1. Pd9Ni2Au (P4/mmm), at 3 GPa: PBEsol+DMFT largest paramagnetic-state d-shell local moment at long times 0.824 Bohr magnetons, maximum short-time (τ = 0) d-shell moment 1.053 Bohr magnetons
2. PtPd2 (Cmcm), on the lattice of PtNi2: PBEsol+DMFT largest paramagnetic-state d-shell local moment at long times 0.067 Bohr magnetons, maximum short-time (τ = 0) d-shell moment 0.750 Bohr magnetons, quasiparticle mass renormalization 1.065
3. FeMn2V3 (P4/mmm), (110) slab, 8.0 Å film: PBEsol+DMFT largest paramagnetic-state d-shell local moment at long times 1.926 Bohr magnetons, maximum short-time (τ = 0) d-shell moment 2.778 Bohr magnetons, quasiparticle mass renormalization 2.365
4. BaMnO4Sr (I4mm): PBEsol+DMFT largest paramagnetic-state d-shell local moment at long times 2.942 Bohr magnetons, maximum short-time (τ = 0) d-shell moment 3.148 Bohr magnetons
5. AlCo2Cu (Fm-3m), on the lattice of Rh2CuAl: PBEsol+DMFT largest paramagnetic-state d-shell local moment at long times 0.632 Bohr magnetons, maximum short-time (τ = 0) d-shell moment 1.521 Bohr magnetons, quasiparticle mass renormalization 2.107
6. SrMn3O4 (P4/mmm), on the lattice of SrCu3O4: PBEsol+DMFT largest paramagnetic-state d-shell local moment at long times 4.717 Bohr magnetons, maximum short-time (τ = 0) d-shell moment 4.745 Bohr magnetons
7. Al5MoPtTi (Pmm2): PBEsol+DMFT largest paramagnetic-state d-shell local moment at long times 0.218 Bohr magnetons, maximum short-time (τ = 0) d-shell moment 1.713 Bohr magnetons, quasiparticle mass renormalization 1.125
8. NbFeS5 (P21/m), sheet, 2 layers: PBEsol+DMFT largest paramagnetic-state d-shell local moment at long times 1.174 Bohr magnetons, maximum short-time (τ = 0) d-shell moment 1.953 Bohr magnetons, quasiparticle mass renormalization 2.252
9. Fe2Pt2Ni3 (Cmmm), +1% uniaxial strain along [100], other dimensions held: PBEsol+DMFT largest paramagnetic-state d-shell local moment at long times 2.250 Bohr magnetons, maximum short-time (τ = 0) d-shell moment 2.610 Bohr magnetons
10. ZrPd2In (Fm-3m), (110) surface, 6.9 Å film: PBEsol+DMFT largest paramagnetic-state d-shell local moment at long times 0.010 Bohr magnetons, maximum short-time (τ = 0) d-shell moment 0.786 Bohr magnetons, quasiparticle mass renormalization 1.010
11. C5NbZr4 (I4/mmm), substitutional W on the Zr site (site 2 of 2), 25% W: PBEsol+DMFT largest paramagnetic-state d-shell local moment at long times 0.057 Bohr magnetons, maximum short-time (τ = 0) d-shell moment 1.649 Bohr magnetons
12. dolomite-type C2CaCoO6, substitutional S on the O site, 1 in 24: PBEsol+DMFT largest paramagnetic-state d-shell local moment at long times 2.908 Bohr magnetons, maximum short-time (τ = 0) d-shell moment 2.926 Bohr magnetons
13. Co3Ge3Ti2W (Amm2), (010) slab, 10.5 Å film: PBEsol+DMFT largest paramagnetic-state d-shell local moment at long times 0.676 Bohr magnetons, maximum short-time (τ = 0) d-shell moment 1.624 Bohr magnetons, quasiparticle mass renormalization 1.534
14. Au3PdSn6 (P3m1): PBEsol+DMFT largest paramagnetic-state d-shell local moment at long times 0.015 Bohr magnetons, maximum short-time (τ = 0) d-shell moment 0.702 Bohr magnetons, quasiparticle mass renormalization 1.002
15. Ir2Ni (I4/mmm): PBEsol+DMFT largest paramagnetic-state d-shell local moment at long times 0.120 Bohr magnetons, maximum short-time (τ = 0) d-shell moment 1.062 Bohr magnetons, quasiparticle mass renormalization 1.174
16. Al2LaO6Ti (P4/mmm), on the lattice of LaYAl2O6: PBEsol+DMFT largest paramagnetic-state d-shell local moment at long times 0.989 Bohr magnetons, maximum short-time (τ = 0) d-shell moment 1.268 Bohr magnetons